First-principles data

GaAl2P2As (space group I-4m2) | r2SCAN | harmonic average of the effective mass of holes over crystal directions 0.284 mₑ
MgAl$_2$O$_4$ spinel, -4.5% biaxial strain in the (001) plane, other dimensions held | LDA | harmonic average of the effective mass of holes over crystal directions 1.835 mₑ